Calculated properties

We ran r²SCAN on Sc1 Y2 Zr1 (space group #99) and found that its unit cell volume is 113.3 Å³ and its number of atoms in the cell is 4.
When Cu1 O6 Sr1 Te1 (space group #149) is calculated with SevenNet-l3i5 (machine-learned potential), the unit cell volume is 126.0 Å³ and the number of formula units Z is 1.
We ran r2SCAN+rVV10 on Cs2 Mn1 Po2 S6 (space group #193) and found that its unit cell volume (Z = 2) is 654.7 Å³.
When Cd4 Hg1 S3 Se2 (space group #44) is calculated with GGA-PBEsol, the unit cell volume is 525.1 Å³ and the number of formula units Z is 2.
When As1 F6 Sb1 (space group #43) is calculated with r²SCAN, the unit cell volume is 2145 Å³ and the number of formula units Z is 16.
When VCuSe2 (space group P63mc) is calculated with PET-OMat-S (machine-learned potential), the unit cell volume (Z = 2) is 141.5 Å³.
When Ni2TiO4 (space group Cmmm) is calculated with r2SCAN+U, the unit cell volume (14 atoms) is 147.3 Å³.
We ran GGA-PBEsol on Ge4 Li4 Lu1 Pt4 Y3 (space group #215) and found that its unit cell volume (Z = 1) is 266.0 Å³ and its volume per atom is 16.63 Å³.
We ran GGA-PBEsol on Co3 Fe1 Ni3 Pt1 (space group #25) and found that its unit cell volume is 89.76 Å³, its number of formula units Z is 1 and its volume per atom is 11.22 Å³.
When Hf2GaBi3 (space group P-4m2) is calculated with r²SCAN, the unit cell volume is 144.6 Å³ and the number of formula units Z is 1.
We ran HSE06+D3 on Mn1 O4 Pb2 (space group #114) and found that its unit cell volume (Z = 8) is 816.5 Å³.
We ran GGA-PBEsol on C3 Ge1 Si3 Sn1 (space group #8) and found that its unit cell volume (16 atoms) is 220.1 Å³.
When Cr3 Po1 Te3 (space group #8) is calculated with r²SCAN, the unit cell volume (14 atoms) is 358.4 Å³ and the volume per atom is 25.60 Å³.
When Bi5 Ga5 In1 P1 (space group #25) is calculated with DFT-LDA, the unit cell volume (12 atoms) is 353.4 Å³.
When calcite-type CoCO3 is calculated with r²SCAN, the unit cell volume (hexagonal axes) is 277.5 Å³, the number of atoms in the cell is 30 and the volume per atom is 9.250 Å³.
We ran r²SCAN on Rh2 Sb1 Sc1 (space group #139) and found that its unit cell volume (Z = 2) is 131.5 Å³.